First-principles data

At the r2SCAN+rVV10 level, tetragonal KMnSb (space group P4/nmm, tetragonal) shows a density of 4.13 g/cm³, an energy above competing phases of -165 meV/atom and a cohesive energy of 2.94 eV/atom.
At the r²SCAN level, trigonal PbRhTeO6 (space group P-31c, trigonal) shows an energy above hull of 19 meV/atom, a cohesive energy of 4.16 eV/atom, a density of 6.98 g/cm³ and a formation energy with spin-orbit coupling of -1.050 eV/atom.
At the r2SCAN+rVV10 level, orthorhombic Ba3FeS5 (space group Pnma, orthorhombic) (at 300 K) (remark: metallic, and in good metals electrons carry most of the heat; the lattice part leaves out scattering by electrons, so may be too high) shows a lattice thermal conductivity (a) of 0.56 W/(m K), a lattice thermal conductivity (b) of 0.75 W/(m K) and a lattice thermal conductivity (c) of 0.50 W/(m K).
At the r2SCAN+rVV10 with HSE06 band edges level, an antimony dopant on a tellurium site in trigonal InSiTe3 (space group P-31m, trigonal) (in the growth that favours it most) shows a formation energy with Fermi level in mid gap of 0.88 eV.
At the r²SCAN level, cubic TiVWMn (space group F-43m, cubic) shows a plasma frequency of 4.88 eV, a rms Fermi velocity of 4.42 ×10⁵ m/s, a resistivity times mean free path of 9.47 ×10⁻¹⁶ Ω m² and a spin polarisation of current of -61 %.
At the r2SCAN with HSE06 band edges level, N on O's site in Lu2Sn2O7 (space group Fd-3m) (site 48f at 0.41 0.12 0.12) shows a transition level above valence band (0/-1) of 1.98 eV and a transition level below conduction band (0/-1) of 2.44 eV.
At the r²SCAN level, Sc6In2C (space group Fm-3m) shows a bulk modulus of 76 GPa.
According to r²SCAN, rhombohedral Sc4NiRh2Ga (space group R-3m, rhombohedral) has a permittivity at 633 nm (ε1) of -1.2 and a permittivity at 633 nm (ε2) of 6.7.